DFT results

When ordered Sn0.75Ge0.25O2(010) in Immm, No. 71 (2 O termination above Sn3GeO4, from the bulk band edges) is calculated with HSE06, the surface ionization energy is 9.16 eV.
We ran r2SCAN on PbTi2O5(001) in Pmmn, No. 59 (Pb termination above 2 O and 2 Ti, from the bulk band edges) and found that its surface ionization energy is 4.84 eV.
When In2Ga2BAs5(11-20) in R3m, No. 160 (thickness t = 4.0 Å) is calculated with r²SCAN+D3(BJ), the surface ionization energy is 5.50 eV.
We ran HSE06 on the (001) surface of GdY15O24 in C2 (ending in YO2 over O, 2 Y, O, YO2, YO3 and 2 Y, from the bulk band edges) and found that its surface ionization energy is 5.94 eV.